GaAu$_4$La$_5$ (space group P4/mmm) was studied in DFT (r2SCAN), where its G-modulus equals 20.9 GPa, its Young's modulus of elasticity equals 56.8 GPa, its ν equals 0.36, its density ρ equals 9.60 g/cm3, its K equals 67.9 GPa and its universal anisotropy index A^U equals 0.06.
C20H14N4O4 (space group P-1) was studied in r²SCAN+rVV10, where its electron DOS mass m$_{de}$ equals 4.2 m₀, its N$_c$ at 300 K equals 2.1e+20 cm^-3, its energy difference between the first and second conduction bands equals 0.16 eV, its hole effective mass equals 2.3 m₀, its hole DOS effective mass equals 7.1 m₀ and its hole effective density of states (Nv) at 300 K equals 4.8e+20 cm^-3.
Pm-3m ZrRh3(100) on C2/m Al2O3(100) was studied in r²SCAN+rVV10 (remark: this method failed a lab check: work of separation), where its work of separation per unit area equals 1.51 J/m2.
Conduction-band electrons in Sn$_2$Te$_5$ (space group C2/m) was studied in HSE06 + spin-orbit coupling, where its Seebeck coefficient α for a doping density of 1e+18/cm³ at 300 K equals -289 uV/K, its Seebeck coefficient α for a doping density of 1e+19/cm³ at 300 K equals -124 uV/K, its Seebeck coefficient α for a doping density of 1e+20/cm³ at 300 K equals -76 uV/K and its Seebeck coefficient α for a doping density of 1e+21/cm³ at 300 K equals -53 uV/K.
Within r²SCAN+rVV10, CaCuOI2 (space group C2/m) (no spin) is found to have an E$_{form}$ of -1.23 eV per atom.
Within B3LYP, SnSr$_2$Se$_5$ (space group P2$_1$2$_1$2) is found to have an E$_{form}$ of -1.30 eV per atom.
B on Si's site next to C on N's site in β-Si3N4 (space group P63/m) was studied in PBE0, where its association energy for B$_{Si}$ (q = 0) + C$_{N}$ (q = +1) ⇌ (B$_{Si}$–C$_{N}$) (q = +1) (energy cost of separating the pair) equals 1.23 eV, its association energy for B$_{Si}$ (q = -1) + C$_{N}$ (q = +1) ⇌ (B$_{Si}$–C$_{N}$) (q = 0) (energy cost of separating the pair) equals 0.86 eV, its association energy for B$_{Si}$ (q = -1) + C$_{N}$ (q = 0) ⇌ (B$_{Si}$–C$_{N}$) (q = -1) (energy cost of separating the pair) equals 0.31 eV and its association energy for B$_{Si}$ (q = -1) + C$_{N}$ (q = -1) ⇌ (B$_{Si}$–C$_{N}$) (q = -2) (energy cost of separating the pair) equals -0.76 eV.
TaHfInO$_6$ (space group P$\bar{3}$1c) (T = 600 K) was studied in DFT (r2SCAN), where its lattice component of thermal conductivity (κ$_l$) equals 3.9 W m⁻¹ K⁻¹, its isotopically pure κ$_{ph}$ equals 3.9 W m⁻¹ K⁻¹, its polycrystalline lattice thermal conductivity (100 nm grain size) equals 2.9 W m⁻¹ K⁻¹, its thermal diffusivity of the lattice equals 1.3 mm²/s, its constant-volume heat capacity equals 3.11 MJ/(m³ K) and its anharmonic linewidth/frequency (heat-capacity-weighted, %) equals 4.7.